DFT results

HSE06 predicts that Li2CaPaF8 (space group I-4) has a calculated direct gap Eg^dir of 3.36 eV.
GGA-PBEsol predicts that a (11-20) slab of InCuGa2O4 (space group P-6m2) (6.0 Å film) has a mean nearest-neighbour distance of 1.914 Å, a slab thickness between the outermost nuclei of 4.719 Å and a minimum interatomic distance of 1.828 Å.
r2SCAN+U and HSE06 predicts that orthorhombic CaMnO3 has a band center of the strongest IR absorption of 282 cm^-1, an intensity of the strongest IR band of 1431 km/mol, a total intensity of the IR-active modes of 9405 km/mol and an ωLO,max of 785 cm^-1.
r2SCAN with HSE06 band edges predicts that Hf5Ge3 on AlGaAs2(110) (remark: this method failed its lab check) has a barrier height ΦBn of 0.71 eV and a barrier height ΦBp of 1.03 eV.
HSE06 predicts that DyPSeS3 (space group P-1) (remark: 4f levels left out) has a calculated band-gap energy of 2.7 eV.
r²SCAN predicts that PdPt4Cu (space group P4/mmm) has an average interband ε₂ between 800 and 2500 nm of 56.
r2SCAN+rVV10 predicts that C25H28O4 (space group P1) has an electron density-of-states effective mass of 8.3 m_e, a conduction-band effective DOS at room temperature of 6e+20 cm^-3, an energy separation to the next conduction band of 0.24 eV, a mh* of 22 m_e, a DOS effective mass m*_DOS (holes) of 10 m_e and a NV (300 K) of 8.2e+20 cm^-3.
r2SCAN+rVV10 gives CsK2AcCl6 (space group P2_1/c) a distance to the convex hull of 84 meV atom⁻¹, a cohesive energy (E_coh) of 3.94 eV per atom, a ρ of 3.00 g/cm³ and a DFT+SOC formation energy of -2.504 eV per atom.
AM05 predicts that VAu (space group P4/nmm) has a calculated band-gap energy of 0.0 eV.
OFR2 gives NbPd2Au (space group R-3m) (on the lattice of VPd2Au) a near-Fermi-level density of states (DOS, window half-width ≈ 0.2 eV) of 0.671 states/eV per atom and an average Fermi velocity of 5.752 10⁵ m/s.
r²SCAN predicts that Y2Pd2Zn15 (space group R-3m) has a mean atomic volume of 16 Å3/atom.
r2SCAN+rVV10 gives KNa2Sn2I7 (space group Imm2) an electron occupation of the 3p subshell per potassium atom of 6.0, a barycentre of the filled part of the K 3p band referenced to the valence band edge Ev of -14.63 eV, an electron occupation of the 5s subshell per tin atom of 1.9, a barycentre of the filled part of the Sn 5s band referenced to the valence band edge Ev of -6.12 eV, an electron occupation of the 5p subshell per tin atom of 1.8 and an electron occupation of the 5p subshell per iodine atom of 5.4.
r2SCAN+rVV10 predicts that ZrTaSe4 (space group P2/m) has a Ta–Se nearest-neighbor distance of 2.60 Å and a Zr–Se nearest-neighbor distance of 2.67 Å.
MACE-MPA-0 (machine-learned potential) gives ScYO2 (space group R-3m) (remark: without LO-TO splitting) a highest Γ-point phonon frequency of 566 cm^-1.
r²SCAN predicts that Y2O2(O2) (space group C2/m) has a magnetic moment per atom of 0.0 μB per atom.
r²SCAN predicts that Nb2RhIrSn2 (space group Pm) has a distance to the convex hull of 0.0 meV atom⁻¹, a cohesive energy (E_coh) of 5.94 eV per atom, a ρ of 10.09 g/cm³ and a DFT+SOC formation energy of -0.614 eV per atom.